{"formula": "tetragonal LaIr2In2", "sg": "I4/mmm", "xc": "vdW-DF3-opt2", "volume of the conventional unit cell (10 atoms) [Å³]": 219.8, "volume per atom [Å³]": 21.98}